{"formula": "amorphous Zn0.74Mg0.15Zr0.11O1.11", "xc": "r²SCAN+rVV10", "remark": "a learned potential made the glass", "κ_min (Cahill-Pohl, 300 K) [W/m-K]": 1.0, "high-temperature limit of the Cahill-Pohl minimum thermal conductivity [W/m-K]": 1.1, "longitudinal speed of sound [km s⁻¹]": 5.50, "transverse sound speed cT [km s⁻¹]": 2.68}
{"formula": "amorphous Si0.91B0.09 (2.336 g/cc)", "xc": "r²SCAN+rVV10", "remark": "a learned potential made the glass", "κ_min (Cahill-Pohl, 300 K) [W/m-K]": 1.1, "high-temperature limit of the Cahill-Pohl minimum thermal conductivity [W/m-K]": 1.3, "longitudinal speed of sound [km s⁻¹]": 7.93, "transverse sound speed cT [km s⁻¹]": 4.60}
{"formula": "amorphous Ga9Se91", "xc": "r²SCAN+rVV10", "remark": "a learned potential made the glass; its conductivities tend to be high", "κ_min (Cahill-Pohl, 300 K) [W/m-K]": 0.24, "high-temperature limit of the Cahill-Pohl minimum thermal conductivity [W/m-K]": 0.25, "longitudinal speed of sound [km s⁻¹]": 2.08, "transverse sound speed cT [km s⁻¹]": 1.10}
{"formula": "amorphous Al79Si16Ti5 oxide", "xc": "r²SCAN+rVV10", "remark": "a learned potential made the glass", "κ_min (Cahill-Pohl, 300 K) [W/m-K]": 1.4, "high-temperature limit of the Cahill-Pohl minimum thermal conductivity [W/m-K]": 1.8, "longitudinal speed of sound [km s⁻¹]": 7.43, "transverse sound speed cT [km s⁻¹]": 4.18}
{"formula": "amorphous Hf48Y35Al11Ti6 oxide", "xc": "r²SCAN+rVV10", "remark": "a learned potential made the glass", "κ_min (Cahill-Pohl, 300 K) [W/m-K]": 0.96, "high-temperature limit of the Cahill-Pohl minimum thermal conductivity [W/m-K]": 1.1, "longitudinal speed of sound [km s⁻¹]": 5.24, "transverse sound speed cT [km s⁻¹]": 2.66}
{"formula": "amorphous Ta0.5Ba0.3Al0.2O1.85", "xc": "r²SCAN+rVV10", "remark": "a learned potential made the glass", "κ_min (Cahill-Pohl, 300 K) [W/m-K]": 0.68, "high-temperature limit of the Cahill-Pohl minimum thermal conductivity [W/m-K]": 0.72, "longitudinal speed of sound [km s⁻¹]": 3.90, "transverse sound speed cT [km s⁻¹]": 2.04}
{"formula": "amorphous Zr0.58Ta0.3Nb0.12O2.21", "xc": "r²SCAN+rVV10", "remark": "a learned potential made the glass", "κ_min (Cahill-Pohl, 300 K) [W/m-K]": 0.95, "high-temperature limit of the Cahill-Pohl minimum thermal conductivity [W/m-K]": 1.1, "longitudinal speed of sound [km s⁻¹]": 5.10, "transverse sound speed cT [km s⁻¹]": 2.67}
{"formula": "amorphous Ge7S55Te38", "xc": "r²SCAN+rVV10", "remark": "a learned potential made the glass; its conductivities tend to be high", "κ_min (Cahill-Pohl, 300 K) [W/m-K]": 0.28, "high-temperature limit of the Cahill-Pohl minimum thermal conductivity [W/m-K]": 0.28, "longitudinal speed of sound [km s⁻¹]": 2.34, "transverse sound speed cT [km s⁻¹]": 1.26}
{"formula": "amorphous In8Se72Te20", "xc": "r²SCAN+rVV10", "remark": "a learned potential made the glass; its conductivities tend to be high", "κ_min (Cahill-Pohl, 300 K) [W/m-K]": 0.24, "high-temperature limit of the Cahill-Pohl minimum thermal conductivity [W/m-K]": 0.24, "longitudinal speed of sound [km s⁻¹]": 2.12, "transverse sound speed cT [km s⁻¹]": 1.12}
{"formula": "amorphous Si88H12 at 2.167 g/cm³", "xc": "r²SCAN+rVV10", "remark": "a learned potential made the glass", "κ_min (Cahill-Pohl, 300 K) [W/m-K]": 1.0, "high-temperature limit of the Cahill-Pohl minimum thermal conductivity [W/m-K]": 1.2, "longitudinal speed of sound [km s⁻¹]": 7.35, "transverse sound speed cT [km s⁻¹]": 4.31}
{"formula": "amorphous Ti0.89Si0.11O2", "xc": "r²SCAN+rVV10", "remark": "a learned potential made the glass", "κ_min (Cahill-Pohl, 300 K) [W/m-K]": 1.2, "high-temperature limit of the Cahill-Pohl minimum thermal conductivity [W/m-K]": 1.4, "longitudinal speed of sound [km s⁻¹]": 6.01, "transverse sound speed cT [km s⁻¹]": 3.37}
{"formula": "amorphous Sn0.64Mg0.29Ga0.07O1.675", "xc": "r²SCAN+rVV10", "remark": "a learned potential made the glass", "κ_min (Cahill-Pohl, 300 K) [W/m-K]": 1.0, "high-temperature limit of the Cahill-Pohl minimum thermal conductivity [W/m-K]": 1.2, "longitudinal speed of sound [km s⁻¹]": 5.56, "transverse sound speed cT [km s⁻¹]": 2.94}
{"formula": "amorphous Ge25As14Se61", "xc": "r²SCAN+rVV10", "remark": "a learned potential made the glass; its conductivities tend to be high", "κ_min (Cahill-Pohl, 300 K) [W/m-K]": 0.27, "high-temperature limit of the Cahill-Pohl minimum thermal conductivity [W/m-K]": 0.27, "longitudinal speed of sound [km s⁻¹]": 2.23, "transverse sound speed cT [km s⁻¹]": 1.23}
{"formula": "amorphous Zr0.5Bi0.25Ti0.25O1.875", "xc": "r²SCAN+rVV10", "remark": "a learned potential made the glass", "κ_min (Cahill-Pohl, 300 K) [W/m-K]": 0.91, "high-temperature limit of the Cahill-Pohl minimum thermal conductivity [W/m-K]": 1.0, "longitudinal speed of sound [km s⁻¹]": 4.93, "transverse sound speed cT [km s⁻¹]": 2.61}
{"formula": "amorphous Hf0.47Si0.31Zr0.22OxNy (N/(N+O) = 0.33)", "xc": "r²SCAN+rVV10", "remark": "a learned potential made the glass", "κ_min (Cahill-Pohl, 300 K) [W/m-K]": 1.0, "high-temperature limit of the Cahill-Pohl minimum thermal conductivity [W/m-K]": 1.2, "longitudinal speed of sound [km s⁻¹]": 5.47, "transverse sound speed cT [km s⁻¹]": 2.92}
{"formula": "amorphous C0.62H0.21Si0.17 (2.788 g/cc)", "xc": "r²SCAN+rVV10", "remark": "a learned potential made the glass; the glass is under strong stress", "κ_min (Cahill-Pohl, 300 K) [W/m-K]": 1.9, "high-temperature limit of the Cahill-Pohl minimum thermal conductivity [W/m-K]": 3.7, "longitudinal speed of sound [km s⁻¹]": 11.7, "transverse sound speed cT [km s⁻¹]": 6.71}
{"formula": "amorphous Ge25Sb20Te55", "xc": "r²SCAN+rVV10", "remark": "a learned potential made the glass; its conductivities tend to be high", "κ_min (Cahill-Pohl, 300 K) [W/m-K]": 0.26, "high-temperature limit of the Cahill-Pohl minimum thermal conductivity [W/m-K]": 0.26, "longitudinal speed of sound [km s⁻¹]": 2.35, "transverse sound speed cT [km s⁻¹]": 1.26}
{"formula": "amorphous Al53Y24Hf23 oxide", "xc": "r²SCAN+rVV10", "remark": "a learned potential made the glass", "κ_min (Cahill-Pohl, 300 K) [W/m-K]": 1.1, "high-temperature limit of the Cahill-Pohl minimum thermal conductivity [W/m-K]": 1.3, "longitudinal speed of sound [km s⁻¹]": 5.77, "transverse sound speed cT [km s⁻¹]": 3.06}
{"formula": "amorphous Ge25Sb45Se14Te16", "xc": "r²SCAN+rVV10", "remark": "a learned potential made the glass; its conductivities tend to be high", "κ_min (Cahill-Pohl, 300 K) [W/m-K]": 0.31, "high-temperature limit of the Cahill-Pohl minimum thermal conductivity [W/m-K]": 0.32, "longitudinal speed of sound [km s⁻¹]": 2.68, "transverse sound speed cT [km s⁻¹]": 1.47}
{"formula": "amorphous Zr0.66Sr0.18Al0.16O1.74", "xc": "r²SCAN+rVV10", "remark": "a learned potential made the glass", "κ_min (Cahill-Pohl, 300 K) [W/m-K]": 1.0, "high-temperature limit of the Cahill-Pohl minimum thermal conductivity [W/m-K]": 1.2, "longitudinal speed of sound [km s⁻¹]": 5.70, "transverse sound speed cT [km s⁻¹]": 3.03}
{"formula": "amorphous Sb16Ge9Se75", "xc": "r²SCAN+rVV10", "remark": "a learned potential made the glass; its conductivities tend to be high", "κ_min (Cahill-Pohl, 300 K) [W/m-K]": 0.25, "high-temperature limit of the Cahill-Pohl minimum thermal conductivity [W/m-K]": 0.26, "longitudinal speed of sound [km s⁻¹]": 2.16, "transverse sound speed cT [km s⁻¹]": 1.16}
{"formula": "amorphous In0.42Si0.3Mg0.14Zn0.14O1.51", "xc": "r²SCAN+rVV10", "remark": "a learned potential made the glass", "κ_min (Cahill-Pohl, 300 K) [W/m-K]": 0.98, "high-temperature limit of the Cahill-Pohl minimum thermal conductivity [W/m-K]": 1.1, "longitudinal speed of sound [km s⁻¹]": 5.27, "transverse sound speed cT [km s⁻¹]": 2.75}
{"formula": "non-crystalline 65Al2O3-24P2O5-11B2O3 (mol%)", "xc": "r²SCAN+rVV10", "remark": "a learned potential made the glass", "κ_min (Cahill-Pohl, 300 K) [W/m-K]": 1.2, "high-temperature limit of the Cahill-Pohl minimum thermal conductivity [W/m-K]": 1.5, "longitudinal speed of sound [km s⁻¹]": 6.65, "transverse sound speed cT [km s⁻¹]": 3.75}
{"formula": "amorphous Al0.64Si0.36O1.68", "xc": "r²SCAN+rVV10", "remark": "a learned potential made the glass", "κ_min (Cahill-Pohl, 300 K) [W/m-K]": 1.3, "high-temperature limit of the Cahill-Pohl minimum thermal conductivity [W/m-K]": 1.6, "longitudinal speed of sound [km s⁻¹]": 6.85, "transverse sound speed cT [km s⁻¹]": 4.01}